Calculated properties

| Compound | Symmetry | Theory | Remark | Result |
|---|---|---|---|---|
| tetragonal B₂CrTa₂ | P4/mbm | r2SCAN + spin-orbit coupling | The undoped crystal's own electrons and holes change the coefficient by 10 μV/K or more up to 10²¹ per cm³ at 300 K, up to 10²¹ at 600 K and up to 10²¹ at 900 K, and the second set's often at heavier doping and lower temperature too. Those values hang on the overlap, and on giving electrons and holes the same relaxation time. r2SCAN can close a real gap | Sa (undoped, 300 K) -8 μV K⁻¹; Sa (undoped, 600 K) -10 μV K⁻¹; Sa (undoped, 900 K) -13 μV K⁻¹; Seebeck tensor component Scc at 300 K without doping 22 μV K⁻¹; Seebeck tensor component Scc at 600 K without doping 28 μV K⁻¹; Seebeck tensor component Scc at 900 K without doping 25 μV K⁻¹ |
| trigonal Ag₂BaSe₂ | P3̄m1 | r2SCAN + spin-orbit coupling | The undoped crystal's own electrons and holes change the coefficient by 10 μV/K or more up to 10¹⁸ per cm³ at 900 K, and the second set's often at heavier doping and lower temperature too. Those values hang on the gap, and on giving electrons and holes the same relaxation time. r2SCAN usually makes a gap too narrow. HSE06 gives these bands a gap of 1.50 eV | Sa (undoped, 600 K) -587 μV K⁻¹; Sa (undoped, 900 K) -392 μV K⁻¹; Seebeck tensor component Scc at 600 K without doping -621 μV K⁻¹; Seebeck tensor component Scc at 900 K without doping -396 μV K⁻¹ |
| CdSbP | C2 | HSE06 + spin-orbit coupling | - | undoped Seebeck coefficient along the best-conducting direction at 600 K 411 μV K⁻¹; undoped Seebeck coefficient along the best-conducting direction at 900 K 228 μV K⁻¹; intrinsic thermopower along the second most conductive direction at 600 K -330 μV K⁻¹; intrinsic thermopower along the second most conductive direction at 900 K -199 μV K⁻¹; Seebeck coeff. (intrinsic, 3rd most conductive direction, 600 K) -632 μV K⁻¹; Seebeck coeff. (intrinsic, 3rd most conductive direction, 900 K) -435 μV K⁻¹ |
| triclinic N₄Sr₄Zr | P1̄ | r2SCAN + spin-orbit coupling | The undoped crystal's own electrons and holes change the coefficient by 10 μV/K or more up to 10¹⁸ per cm³ at 900 K, and the second set's often at heavier doping and lower temperature too. Those values hang on the gap, and on giving electrons and holes the same relaxation time. r2SCAN usually makes a gap too narrow. HSE06 gives these bands a gap of 1.76 eV | S (undoped, 900 K) -626 μV K⁻¹ |
| tetragonal Ba₄CuO₁₂W₂Y | P4/mmm | r2SCAN + spin-orbit coupling | The undoped crystal's own electrons and holes change the coefficient by 10 μV/K or more up to 10²⁰ per cm³ at 300 K, up to 10²¹ at 600 K and up to 10²¹ at 900 K, and the second set's often at heavier doping and lower temperature too. Those values, of which some even have their sign reversed, hang on the gap, and on giving electrons and holes the same relaxation time. r2SCAN usually makes a gap too narrow. HSE06 gives these bands a gap of 1.37 eV | S (undoped, 300 K) -83 μV K⁻¹; S (undoped, 600 K) -58 μV K⁻¹; S (undoped, 900 K) -55 μV K⁻¹ |
| Ba5BiSbO2 | P4/mmm | r2SCAN + spin-orbit coupling | The undoped crystal's own electrons and holes change the coefficient by 10 μV/K or more up to 10¹⁸ per cm³ at 600 K and up to 10¹⁹ at 900 K, and the second set's often at heavier doping and lower temperature too. Those values, of which some even have their sign reversed, hang on the gap, and on giving electrons and holes the same relaxation time. r2SCAN usually makes a gap too narrow. HSE06 gives these bands a gap of 0.52 eV | S (undoped, 300 K) -31 μV K⁻¹; S (undoped, 600 K) -27 μV K⁻¹; S (undoped, 900 K) -45 μV K⁻¹ |
| monoclinic O₆PdV₂ | C2/c | HSE06 + spin-orbit coupling | - | undoped Seebeck coefficient along the best-conducting direction at 900 K 608 μV K⁻¹; intrinsic thermopower along the second most conductive direction at 900 K -170 μV K⁻¹; Seebeck coeff. (intrinsic, 3rd most conductive direction, 900 K) -333 μV K⁻¹ |
| monoclinic PdS₃Sn | C2/m | HSE06 + spin-orbit coupling | - | undoped Seebeck coefficient along the best-conducting direction at 900 K -719 μV K⁻¹; intrinsic thermopower along the second most conductive direction at 900 K -635 μV K⁻¹; Seebeck coeff. (intrinsic, 3rd most conductive direction, 900 K) 230 μV K⁻¹ |
| NaCl-type ErP | - | r2SCAN + spin-orbit coupling | The undoped crystal's own electrons and holes change the coefficient by 10 μV/K or more up to 10²⁰ per cm³ at 300 K, up to 10²¹ at 600 K and up to 10²¹ at 900 K, and the second set's often at heavier doping and lower temperature too. Those values, of which some even have their sign reversed, hang on the overlap, and on giving electrons and holes the same relaxation time. r2SCAN can close a real gap. In the DFT code and without spin-orbit coupling, HSE06 gives these bands no gap | S (undoped, 300 K) -5 μV K⁻¹; S (undoped, 600 K) -9 μV K⁻¹; S (undoped, 900 K) -13 μV K⁻¹ |
| 2H-CaGe₂ | - | r2SCAN + spin-orbit coupling | The undoped crystal's own electrons and holes change the coefficient by 10 μV/K or more up to 10²⁰ per cm³ at 300 K, up to 10²⁰ at 600 K and up to 10²⁰ at 900 K, and the second set's often at heavier doping and lower temperature too. Those values, of which some even have their sign reversed, hang on the overlap, and on giving electrons and holes the same relaxation time. r2SCAN can close a real gap. HSE06 gives these bands no gap | Sa (undoped, 300 K) -55 μV K⁻¹; Sa (undoped, 600 K) -90 μV K⁻¹; Sa (undoped, 900 K) -109 μV K⁻¹; Seebeck tensor component Scc at 300 K without doping -11 μV K⁻¹; Seebeck tensor component Scc at 600 K without doping -12 μV K⁻¹; Seebeck tensor component Scc at 900 K without doping -5 μV K⁻¹ |
| rhombohedral BiKS₂ | R3̄m | HSE06 + spin-orbit coupling | - | S (undoped, 900 K) -519 μV K⁻¹ |
| ε-H₂Hf | - | r2SCAN + spin-orbit coupling | The undoped crystal's own electrons and holes change the coefficient by 10 μV/K or more up to 10²¹ per cm³ at 300 K, up to 10²¹ at 600 K and up to 10²¹ at 900 K, and the second set's often at heavier doping and lower temperature too. Those values, of which some even have their sign reversed, hang on the overlap, and on giving electrons and holes the same relaxation time. r2SCAN can close a real gap. HSE06 gives these bands no gap | S (undoped, 300 K) -5 μV K⁻¹; S (undoped, 600 K) -10 μV K⁻¹; S (undoped, 900 K) -17 μV K⁻¹ |
| wurtzite-stannite Cu₂S₄SnZn | - | HSE06 + spin-orbit coupling | - | Sa (undoped, 900 K) -356 μV K⁻¹; intrinsic Seebeck coefficient along the b axis at 900 K -483 μV K⁻¹; Seebeck tensor component Scc at 900 K without doping -514 μV K⁻¹ |
| tetragonal Ag₂GaInTe₄ | I4̄ | r2SCAN + spin-orbit coupling | The undoped crystal's own electrons and holes change the coefficient by 10 μV/K or more up to 10¹⁸ per cm³ at 600 K and up to 10¹⁹ at 900 K, and the second set's often at heavier doping and lower temperature too. Those values hang on the gap, and on giving electrons and holes the same relaxation time. r2SCAN usually makes a gap too narrow. HSE06 gives these bands a gap of 0.93 eV | Sa (undoped, 300 K) -672 μV K⁻¹; Sa (undoped, 600 K) -323 μV K⁻¹; Sa (undoped, 900 K) -208 μV K⁻¹; Seebeck tensor component Scc at 300 K without doping -566 μV K⁻¹; Seebeck tensor component Scc at 600 K without doping -312 μV K⁻¹; Seebeck tensor component Scc at 900 K without doping -201 μV K⁻¹ |
| orthorhombic Ag₂BaSe₄Sn | I222 | HSE06 + spin-orbit coupling | - | Sa (undoped, 600 K) -238 μV K⁻¹; Sa (undoped, 900 K) -135 μV K⁻¹; intrinsic Seebeck coefficient along the b axis at 600 K 109 μV K⁻¹; intrinsic Seebeck coefficient along the b axis at 900 K 150 μV K⁻¹; Seebeck tensor component Scc at 600 K without doping -167 μV K⁻¹; Seebeck tensor component Scc at 900 K without doping -92 μV K⁻¹ |
| monoclinic AuScSrTe₃ | P2₁/m | r2SCAN + spin-orbit coupling | The undoped crystal's own electrons and holes change the coefficient by 10 μV/K or more up to 10¹⁹ per cm³ at 600 K and up to 10¹⁹ at 900 K, and the second set's often at heavier doping and lower temperature too. Those values hang on the gap, and on giving electrons and holes the same relaxation time. r2SCAN usually makes a gap too narrow. HSE06 gives these bands a gap of 0.57 eV | undoped Seebeck coefficient along the best-conducting direction at 300 K 295 μV K⁻¹; undoped Seebeck coefficient along the best-conducting direction at 600 K 166 μV K⁻¹; undoped Seebeck coefficient along the best-conducting direction at 900 K 112 μV K⁻¹; intrinsic thermopower along the second most conductive direction at 300 K -266 μV K⁻¹; intrinsic thermopower along the second most conductive direction at 600 K -197 μV K⁻¹; intrinsic thermopower along the second most conductive direction at 900 K -167 μV K⁻¹ |
| orthorhombic Ge₄SSe₃ | Pmn2₁ | r2SCAN + spin-orbit coupling | The undoped crystal's own electrons and holes change the coefficient by 10 μV/K or more up to 10¹⁸ per cm³ at 900 K, and the second set's often at heavier doping and lower temperature too. Those values hang on the gap, and on giving electrons and holes the same relaxation time. r2SCAN usually makes a gap too narrow. HSE06 gives these bands a gap of 1.11 eV | S (undoped, 600 K) 100 μV K⁻¹; S (undoped, 900 K) 52 μV K⁻¹ |
| monoclinic HfS₄Ti | P2/m | HSE06 + spin-orbit coupling | - | undoped Seebeck coefficient along the best-conducting direction at 600 K -389 μV K⁻¹; undoped Seebeck coefficient along the best-conducting direction at 900 K -214 μV K⁻¹; intrinsic thermopower along the second most conductive direction at 600 K 865 μV K⁻¹; intrinsic thermopower along the second most conductive direction at 900 K 24 μV K⁻¹; Seebeck coeff. (intrinsic, 3rd most conductive direction, 600 K) -40 μV K⁻¹; Seebeck coeff. (intrinsic, 3rd most conductive direction, 900 K) 634 μV K⁻¹ |
| chalcopyrite As₂MgSi | - | HSE06 + spin-orbit coupling | - | Sa (undoped, 900 K) -329 μV K⁻¹; Seebeck tensor component Scc at 900 K without doping -226 μV K⁻¹ |
| orthorhombic AgInS₂ | Pna2₁ | HSE06 + spin-orbit coupling | - | Sa (undoped, 900 K) -672 μV K⁻¹; intrinsic Seebeck coefficient along the b axis at 900 K -723 μV K⁻¹; Seebeck tensor component Scc at 900 K without doping -720 μV K⁻¹ |
| Cd2Sn2SbAs3 | C2 | r2SCAN + spin-orbit coupling | The undoped crystal's own electrons and holes change the coefficient by 10 μV/K or more up to 10¹⁹ per cm³ at 300 K, up to 10¹⁹ at 600 K and up to 10²⁰ at 900 K, and the second set's often at heavier doping and lower temperature too. Those values, of which some even have their sign reversed, hang on the gap, and on giving electrons and holes the same relaxation time. r2SCAN usually makes a gap too narrow. HSE06 gives these bands a gap of 0.11 eV | undoped Seebeck coefficient along the best-conducting direction at 300 K -74 μV K⁻¹; undoped Seebeck coefficient along the best-conducting direction at 600 K -55 μV K⁻¹; undoped Seebeck coefficient along the best-conducting direction at 900 K -49 μV K⁻¹; intrinsic thermopower along the second most conductive direction at 300 K -77 μV K⁻¹; intrinsic thermopower along the second most conductive direction at 600 K -62 μV K⁻¹; intrinsic thermopower along the second most conductive direction at 900 K -59 μV K⁻¹ |
| orthorhombic BaCuScSe₂Te | Cmcm | r2SCAN + spin-orbit coupling | The undoped crystal's own electrons and holes change the coefficient by 10 μV/K or more up to 10¹⁸ per cm³ at 600 K and up to 10¹⁹ at 900 K, and the second set's often at heavier doping and lower temperature too. Those values hang on the gap, and on giving electrons and holes the same relaxation time. r2SCAN usually makes a gap too narrow. HSE06 gives these bands a gap of 0.93 eV | Sa (undoped, 300 K) 236 μV K⁻¹; Sa (undoped, 600 K) 86 μV K⁻¹; Sa (undoped, 900 K) 29 μV K⁻¹; intrinsic Seebeck coefficient along the b axis at 300 K -222 μV K⁻¹; intrinsic Seebeck coefficient along the b axis at 600 K -244 μV K⁻¹; intrinsic Seebeck coefficient along the b axis at 900 K -221 μV K⁻¹ |
| orthorhombic AgAsS | Pnma | HSE06 + spin-orbit coupling | - | Seebeck tensor component Scc at 300 K without doping 126 μV K⁻¹; Seebeck tensor component Scc at 600 K without doping 219 μV K⁻¹; Seebeck tensor component Scc at 900 K without doping 256 μV K⁻¹ |
| hexagonal ErGeLi | P6̄2m | r2SCAN + spin-orbit coupling | The undoped crystal's own electrons and holes change the coefficient by 10 μV/K or more up to 10²⁰ per cm³ at 300 K, up to 10²⁰ at 600 K and up to 10²¹ at 900 K, and the second set's often at heavier doping and lower temperature too. Those values, of which some even have their sign reversed, hang on the overlap, and on giving electrons and holes the same relaxation time. r2SCAN can close a real gap. In the DFT code and without spin-orbit coupling, HSE06 gives these bands no gap | S (undoped, 300 K) -34 μV K⁻¹; S (undoped, 600 K) -30 μV K⁻¹; S (undoped, 900 K) -25 μV K⁻¹ |
| monoclinic Ge₂Os | C2/m | r2SCAN + spin-orbit coupling | The undoped crystal's own electrons and holes change the coefficient by 10 μV/K or more up to 10²⁰ per cm³ at 300 K, up to 10²⁰ at 600 K and up to 10²¹ at 900 K, and the second set's often at heavier doping and lower temperature too. Those values hang on the overlap, and on giving electrons and holes the same relaxation time. HSE06 gives these bands a gap of 0.22 eV | Seebeck coeff. (intrinsic, 3rd most conductive direction, 300 K) -71 μV K⁻¹; Seebeck coeff. (intrinsic, 3rd most conductive direction, 600 K) -52 μV K⁻¹; Seebeck coeff. (intrinsic, 3rd most conductive direction, 900 K) -40 μV K⁻¹ |
| orthorhombic O₇P₂PdSr | Imma | r2SCAN + spin-orbit coupling | The undoped crystal's own electrons and holes change the coefficient by 10 μV/K or more up to 10¹⁹ per cm³ at 900 K, and the second set's often at heavier doping and lower temperature too. Those values hang on the gap, and on giving electrons and holes the same relaxation time. r2SCAN usually makes a gap too narrow. HSE06 gives these bands a gap of 2.55 eV | S (undoped, 600 K) 692 μV K⁻¹; S (undoped, 900 K) 511 μV K⁻¹ |
| chalcopyrite AgInSe₂ | - | r2SCAN + spin-orbit coupling | The undoped crystal's own electrons and holes change the coefficient by 10 μV/K or more up to 10¹⁸ per cm³ at 600 K and up to 10¹⁹ at 900 K, and the second set's often at heavier doping and lower temperature too. Those values, of which some even have their sign reversed, hang on the gap, and on giving electrons and holes the same relaxation time. r2SCAN usually makes a gap too narrow. HSE06 gives these bands a gap of 0.90 eV | S (undoped, 300 K) -467 μV K⁻¹; S (undoped, 600 K) -253 μV K⁻¹; S (undoped, 900 K) -175 μV K⁻¹ |
| rhombohedral Bi₃LaMg₃ | R3̄ | r2SCAN + spin-orbit coupling | The undoped crystal's own electrons and holes change the coefficient by 10 μV/K or more up to 10¹⁸ per cm³ at 600 K and up to 10¹⁹ at 900 K, and the second set's often at heavier doping and lower temperature too. Those values hang on the gap, and on giving electrons and holes the same relaxation time. r2SCAN usually makes a gap too narrow. HSE06 gives these bands a gap of 0.48 eV | Sa (undoped, 300 K) -207 μV K⁻¹; Sa (undoped, 600 K) -59 μV K⁻¹; Sa (undoped, 900 K) -18 μV K⁻¹; Seebeck tensor component Scc at 300 K without doping 926 μV K⁻¹; Seebeck tensor component Scc at 600 K without doping 504 μV K⁻¹; Seebeck tensor component Scc at 900 K without doping 365 μV K⁻¹ |
| HgCdSe2 | Pmn21 | r2SCAN + spin-orbit coupling | The undoped crystal's own electrons and holes change the coefficient by 10 μV/K or more up to 10¹⁸ per cm³ at 300 K, up to 10¹⁹ at 600 K and up to 10²⁰ at 900 K, and the second set's often at heavier doping and lower temperature too. Those values, of which some even have their sign reversed, hang on the gap, and on giving electrons and holes the same relaxation time. r2SCAN usually makes a gap too narrow. HSE06 gives these bands a gap of 0.56 eV | Sa (undoped, 300 K) -167 μV K⁻¹; Sa (undoped, 600 K) -114 μV K⁻¹; Sa (undoped, 900 K) -98 μV K⁻¹; intrinsic Seebeck coefficient along the b axis at 300 K -183 μV K⁻¹; intrinsic Seebeck coefficient along the b axis at 600 K -124 μV K⁻¹; intrinsic Seebeck coefficient along the b axis at 900 K -108 μV K⁻¹ |
| half-Heusler NiSbSc | - | HSE06 + spin-orbit coupling | - | S (undoped, 300 K) 105 μV K⁻¹; S (undoped, 600 K) 37 μV K⁻¹; S (undoped, 900 K) 20 μV K⁻¹ |
| hexagonal In₂P₂Sr | P6₃/mmc | HSE06 + spin-orbit coupling | - | S (undoped, 600 K) -137 μV K⁻¹; S (undoped, 900 K) -32 μV K⁻¹ |
| rhombohedral Sc₂Te₃ | R3̄ | HSE06 + spin-orbit coupling | - | S (undoped, 300 K) 480 μV K⁻¹; S (undoped, 600 K) 264 μV K⁻¹; S (undoped, 900 K) 195 μV K⁻¹ |